First-principles data

LDA run on Nb12SnGe3 (space group Fm-3) finished: magnetic moment = 0.00 μB per formula unit
HSEsol run on NiAs-type MgTe (space group P63/mmc) finished: magnetic moment = 0.00 μB per formula unit